First-principles data

Within TPSS, orthorhombic Hf1 O8 Zr3 (Pmm2, no. 25) (remark: doubtful) is found to have a hole conductivity effective mass (directional harmonic mean) of 1.597 mₑ.
Within r²SCAN, orthorhombic As2 Ge1 Li2 Mg1 Mn3 (Cmme, no. 67) is found to have a calculated bandgap energy of 0.22 eV.
Within HSE12s, orthorhombic Cu1 Ge1 Zn2 (Pmm2, no. 25) is found to have a calculated bandgap energy of 0.00 eV.
the La₄Ti₃O₁₂(10-14) [R-3]/BaSrTi₂O₆(110) [I4mm] [perovskite (100)] interface was studied in r2SCAN+rVV10, where its interface separation energy equals 1.69 J/m2, its shortest distance across the interface equals 1.84 angstrom and its interfacial dipole equals -1.32 eV.
Fm-3m GeTe(100) on Pnma MoO3(100) was studied in r2SCAN+rVV10, where its interface separation energy equals 0.34 J/m2, its shortest distance across the interface equals 1.98 angstrom and its interfacial dipole equals -2.04 eV.
As (Cmce) was studied in r2SCAN + SOC (remark: The undoped crystal's own electrons and holes change the coefficient by 10 μV/K or more up to 10¹⁹ per cm³ at 300 K, up to 10¹⁹ at 600 K and up to 10²⁰ at 900 K, and the second set's often at heavier doping and lower temperature too. Those values, of which some even have their sign reversed, hang on the gap, and on giving electrons and holes the same relaxation time. r2SCAN usually makes a gap too narrow. HSE06 gives these bands a gap of 0.28 eV), where its undoped Seebeck coefficient at 300 K in the density-of-states scattering model equals -76 uV/K, its undoped Seebeck coefficient at 600 K in the density-of-states scattering model equals -62 uV/K and its undoped Seebeck coefficient at 900 K in the density-of-states scattering model equals -48 uV/K.
Within r²SCAN, monoclinic Ni3 Pd6 Te1 (C2/m, no. 12) is found to have a net spin moment of 0.00 μB/atom.
Electron transport in high-temperature Ru₂Ge₃ was studied in HSE06 + SOC, where its S (900 K, doping 1e+18 cm⁻³) equals 213 uV/K, its S (900 K, doping 1e+19 cm⁻³) equals -504 uV/K, its S (900 K, doping 1e+20 cm⁻³) equals -416 uV/K and its S (900 K, doping 1e+21 cm⁻³) equals -220 uV/K.